[r²SCAN] CaWO4 (I41/a): percent change in lattice parameter a per 1% change in volume = 0.30, Δc/c (%) per 1% ΔV/V = 0.40
[r2SCAN+U] orthorhombic Mn(BF4)2 (Pnma): percent change in lattice parameter a per 1% change in volume = 0.38, axial strain εb (%) at a volume strain of 1% = 0.25, Δc/c (%) per 1% ΔV/V = 0.36
[r2SCAN+rVV10] orthorhombic In2Se3 (Imm2): percent change in lattice parameter a per 1% change in volume = 0.25, axial strain εb (%) at a volume strain of 1% = 0.29, Δc/c (%) per 1% ΔV/V = 0.46
[r²SCAN] trigonal Mg3Ta6O11 (P-3m1): percent change in lattice parameter a per 1% change in volume = 0.32, Δc/c (%) per 1% ΔV/V = 0.36
[r²SCAN] orthorhombic SnGe3O8 (Immm): percent change in lattice parameter a per 1% change in volume = 0.15, axial strain εb (%) at a volume strain of 1% = 0.41, Δc/c (%) per 1% ΔV/V = 0.44
[r²SCAN] BaNb7O9 (P4/mmm): percent change in lattice parameter a per 1% change in volume = 0.29, Δc/c (%) per 1% ΔV/V = 0.42
[r²SCAN] orthorhombic V3AlC (Cmcm): percent change in lattice parameter a per 1% change in volume = 0.28, axial strain εb (%) at a volume strain of 1% = 0.40, Δc/c (%) per 1% ΔV/V = 0.32
[r²SCAN] hexagonal LiZnSb: percent change in lattice parameter a per 1% change in volume = 0.31, Δc/c (%) per 1% ΔV/V = 0.38
[r²SCAN] tetragonal Zr4CoP (P4/mcc): percent change in lattice parameter a per 1% change in volume = 0.27, Δc/c (%) per 1% ΔV/V = 0.45
[r²SCAN] orthorhombic AlCrSe3 (Pnma): percent change in lattice parameter a per 1% change in volume = 0.44, axial strain εb (%) at a volume strain of 1% = 0.22, Δc/c (%) per 1% ΔV/V = 0.34